{"compound": "TiLaGe", "space_group": "P4/nmm", "method": "r2SCAN", "total spin moment [μB/formula unit]": 0.00}
{"compound": "CdKSb", "space_group": "P63/mmc", "method": "r2SCAN", "total spin moment [μB/formula unit]": 0.00}